First-principles data

Ba3NbF10 in Cmcm, at 300 K by r²SCAN -> κ_L ∥ a (within one 100 nm grain) 1.0 W/m·K, b-axis lattice thermal conductivity of a single 100 nm grain 0.91 W/m·K, intragrain lattice thermal conductivity along c for a grain size of 100 nm 1.5 W/m·K
LaCuMnSe3 in P21/m, 300 K by r²SCAN -> κ_L ∥ a (within one 100 nm grain) 0.77 W/m·K, b-axis lattice thermal conductivity of a single 100 nm grain 1.5 W/m·K, intragrain lattice thermal conductivity along c for a grain size of 100 nm 0.93 W/m·K